Task: estimate the vdW-DF2 result for rhombohedral V2O3.
Answer: isotropic shear modulus 88.7 GPa, Young's modulus (isotropic average) 230 GPa, isotropic transverse contraction ratio 0.298, C11 285 GPa, C12 124 GPa and C13 146 GPa
Experimentally, it has a shear modulus of 80.18 GPa (α-Al2O3 type (trigonal), single crystal, 273 K, Hill average, ultrasonic pulse), a Poisson's ratio of 0.294 (α-Al2O3 type (trigonal), single crystal, 298 K, Hill average, ultrasonic pulse), a C11 of 256 GPa (high-temperature metallic phase, 273 K), a C12 of 71 GPa (trigonal, single crystal, 293 K, ultrasonic) and a C13 of 150 GPa (high-temperature metallic phase, 273 K).

Task: estimate the r²SCAN+U result for a Vac_B^{×} center in Ni2BiBP2O10 in P21/m, no. 11 (B-rich conditions).
Answer: E_f 10.58 eV

Task: estimate the r²SCAN with spin–orbit coupling result for holes in CuHfGe in I4/mmm, no. 139 (remark: The undoped crystal's own electrons and holes change the coefficient by 10 μV/K or more up to 10²¹ per cm³ at 300 K, up to 10²¹ at 600 K and up to 10²¹ at 900 K, and the second set's often at heavier doping and lower temperature too. Those values hang on the overlap, and on giving electrons and holes the same relaxation time. HSE06 gives these bands no gap).
Answer: S (600 K, doping 1e+18 cm⁻³) 0 μV/K, S (600 K, doping 1e+19 cm⁻³) 0 μV/K, S (600 K, doping 1e+20 cm⁻³) 0 μV/K and S (600 K, doping 1e+21 cm⁻³) 0 μV/K

Task: estimate the r2SCAN meta-GGA result for AlGa5Rh6 in Immm, no. 71.
Answer: minimum rhodium–gallium bond distance d_min 2.58 Å and minimum rhodium–aluminum bond distance d_min 2.59 Å

Q: What does r2SCAN meta-GGA give for Ga2CuPt4Y in R-3m, no. 166?
A: The minimum platinum–copper bond distance d_min is 2.50 Å, the minimum platinum–gallium bond distance d_min is 2.52 Å and the minimum yttrium–platinum bond distance d_min is 3.01 Å.

Q: What does PBEsol+SOC give for NbTa4CrGe6 in P2/m, no. 10?
A: The total magnetic moment per atom is 0.23 μB per atom.

Task: estimate the r²SCAN+rVV10 result for a (0001) slab of Zr2CI2 in R-3m, no. 166.
Answer: surface energy γ 0.16 J m⁻²

Task: estimate the r2SCAN meta-GGA result for a Vac_Sc^{×} center in ScLaSi in I4/mmm, no. 139 (Sc-rich conditions).
Answer: E_f 1.56 eV

Task: estimate the r2SCAN meta-GGA result for a (21-31) slab of HfLa6O12 in R-3, no. 148.
Answer: surface energy γ 0.62 J m⁻²

Q: What does r²SCAN+U give for MnZnGeO4 in Pnma, no. 62?
A: The elastic stiffness constant C11 is 163 GPa, the elastic stiffness constant C12 is 91.0 GPa, the elastic stiffness constant C13 is 85.7 GPa, the elastic stiffness constant C22 is 201 GPa, the elastic stiffness constant C23 is 94.7 GPa and the elastic stiffness constant C33 is 271 GPa.

Q: What does r²SCAN+rVV10 give for Pu4C2Br5 in C2/m, no. 12?
A: The Pu 6d partial density of states at the Fermi level per eV per Pu atom is 0.057, the Pu 5f partial density of states at the Fermi level per eV per Pu atom is 1.08, the C 2p partial density of states at the Fermi level per eV per C atom is 0.027 and the Br 4p partial density of states at the Fermi level per eV per Br atom is 0.020.

Task: estimate the r²SCAN+rVV10 result for C18H16AuCl2N2P in P-1, no. 2.
Answer: energy above hull (E_hull) 232 meV per atom, E_coh 4.94 eV atom⁻¹, ρ_calc 2.11 g cm⁻³ and formation enthalpy with spin-orbit coupling -0.048 eV atom⁻¹